r2SCAN+rVV10 gives a neutral S vacancy in In4Se3S [P63mc] (S-rich) an unrelaxed E_form of 3.12 eV and a change in total magnetization of 0.0 Bohr magnetons.

DFT-r2SCAN predicts that Rh2Te3 [R-3c] has a CIELAB lightness of 78, a redness (a*) of -4, a CIE b* of 0.00 and a metric chroma C*_ab of 4.